DFT results

1. Mg₂Be₂SeTe₃ [P4̄m2, #115]: LDA volume of the unit cell 199.5 Å³, number of formula units Z 1
2. IrCu [Pm-3m]: MACE-MPA-0 (machine-learned potential) volume of the unit cell 26.12 Å³, number of formula units Z 1
3. GaCoLa₂ [Cmcm, #63]: r²SCAN volume of the unit cell 397.9 Å³, number of formula units Z 4, volume per atom 24.87 Å³
4. Cu₂PbCl₆ [P2₁, #4]: r2SCAN+rVV10 volume of the unit cell 439.2 Å³, number of atoms in the cell 18